Simulation summary

AlMnLiO4 [Imma] by r2SCAN+U -> conventional cell volume (28 atoms) 259.8 Å³, volume per atom 9.280 Å³
ZnCdSeTe [R3m] by DFT (PBEsol) -> conventional cell volume (hexagonal axes) 336.7 Å³, number of atoms in the cell 12